| Formula | Space group | Case | Method | Result |
|---|---|---|---|---|
| triclinic MgGa2Se3Te | P1 | uniaxial strain ε = -0.75% along [010] | r²SCAN | longest Se bond length in the first coordination shell 2.594 Å; mean transverse strain ε_trans 0.245 % |
| orthorhombic Pb3CdSe4 | Amm2 | - | r2SCAN+rVV10 | longest Se bond length in the first coordination shell 3.159 Å |